* amorphous Fe-Nb-Ta alloy (5 at.% Nb and 5 at.% Ta, balance Fe): r2SCAN (remark: a learned potential made the glass) mass density 8.414 g/cm³, average number of nearest neighbors per atom 12.66, average bond distance 2.624 angstrom, energy of formation ΔE_f 0.138 eV atom⁻¹
* In3C2 (#10): r2SCAN ρ 6.15 g/cm³, cohesive energy 4.47 eV atom⁻¹, electronic DOS g(E_F) 0.28 per eV per atom
* amorphous titanium magnesium oxide (Ti0.62Mg0.38O1.62): r²SCAN+rVV10 (remark: a learned potential made the glass) mass density 3.71 g/cm³
* Co4HfMg (#216): r2SCAN ρ 9.12 g/cm³
* TaK3S4 (#217): r2SCAN ρ 3.030 g/cm³, avg. NN distance r_NN 2.617 angstrom, unit-cell edge length a 7.761 angstrom, average nearest-neighbor distance at the 4-coordinate K site 3.169 angstrom
* amorphous silicon titanium aluminum oxide (Si0.7Ti0.21Al0.09O1.955): r²SCAN+rVV10 (remark: a learned potential made the glass) mass density 2.47 g/cm³
* CuIrAgNb (#47): r2SCAN ρ 12.32 g/cm³, avg. NN distance r_NN 2.616 angstrom, unit-cell edge length a 3.513 angstrom, lattice constant b 3.877 angstrom, length of lattice vector c 4.517 angstrom, mean Ag–neighbor distance (12 nearest neighbors) 2.818 angstrom
* NiPd4Zn3 (P4/mmm): r2SCAN (remark: elastically unstable) ρ 10.4 g/cm³
* Pd2SeS (P2/m): r²SCAN+rVV10 ρ 7.27 g/cm³, ΔE vs. competing phases 4 meV per atom, cohesive energy 4.09 eV atom⁻¹
* LaBa4O5 (#79): r2SCAN ρ 6.29 g/cm³, ΔE vs. competing phases 28 meV per atom, cohesive energy 5.46 eV atom⁻¹, electronic DOS g(E_F) 0.21 per eV per atom
* a-Se-Te-As (31 at.% Te and 13 at.% As, balance Se): r²SCAN+rVV10 (remark: a learned potential made the glass) mass density 4.83 g/cm³
* InPd2Sb3 (#4), no spin: r²SCAN+rVV10 ρ 8.39 g/cm³, cohesive energy 3.66 eV atom⁻¹, electronic DOS g(E_F) 0.279 per eV per atom
* TiMgLaN3 (#107): r2SCAN ρ 5.20 g/cm³, ΔE vs. competing phases 127 meV per atom, cohesive energy 5.54 eV atom⁻¹
* RhV6Si (#200): r2SCAN ρ 6.93 g/cm³, ΔE vs. competing phases 23 meV per atom, cohesive energy 5.18 eV atom⁻¹, electronic DOS g(E_F) 1.14 per eV per atom
* SnCdRb2Te4 (#121): r2SCAN ρ 5.06 g/cm³, ΔE vs. competing phases -26 meV per atom, cohesive energy 2.66 eV atom⁻¹
* TiZr2Hf3C4N2 (#51): PBEsol ρ 9.90 g/cm³, ΔE vs. competing phases 42 meV per atom, electronic DOS g(E_F) 0.22 per eV per atom
* Ni5O5·H2O (#2): r²SCAN+U+rVV10 ρ 5.85 g/cm³, ΔE vs. competing phases 47 meV per atom
* VSnTe4 (#12): r²SCAN+rVV10 ρ 6.42 g/cm³
* GeV2S7 (#2): r²SCAN+rVV10 ρ 3.10 g/cm³, ΔE vs. competing phases 31 meV per atom, cohesive energy 4.28 eV atom⁻¹
* SrMgZnAgSi2 (Cm): PBEsol ρ 4.766 g/cm³, avg. NN distance r_NN 2.650 angstrom, mean Ag–neighbor distance (7 nearest neighbors) 2.679 angstrom, mean Zn–neighbor distance (7 nearest neighbors) 2.781 angstrom
* L12 FePd3 (Pm-3m): r2SCAN ρ 10.81 g/cm³, ΔE vs. competing phases 2 meV per atom, cohesive energy 4.39 eV atom⁻¹, electronic DOS g(E_F) 0.46 per eV per atom
* amorphous Si22Sb12Se39Te27: r²SCAN+rVV10 (remark: a learned potential made the glass) mass density 4.27 g/cm³
* amorphous tin gallium aluminum oxide (Sn0.58Ga0.22Al0.2O1.79): r²SCAN+rVV10 (remark: a learned potential made the glass) mass density 5.81 g/cm³
* amorphous Ti-Ta-Ni alloy (33 at.% Ta and 8 at.% Ni, balance Ti): r2SCAN (remark: a learned potential made the glass; some cells are partly ordered) mass density 9.01 g/cm³